With PBE+U, we obtain for GdFe4C4 (P42/n) (remark: another spin order may be lower) a total magnetic moment of 4.63 μB/formula unit.

With r²SCAN+rVV10, we obtain for trigonal Ag1 As2 Hg1 La1 (P3m1, #156) a total magnetic moment of 0.00 μB/formula unit.

With DFT-PBEsol, we obtain for orthorhombic Ca1 Eu1 Fe4 Si4 (Cmmm, #65) (remark: another spin order may be lower) a total magnetic moment of 8.49 μB/formula unit.

Calculations on Mo2MnVPt4 (Cmmm) with DFT (LDA) (remark: another spin order may be lower) yield a total magnetic moment of 2.28 μB/formula unit.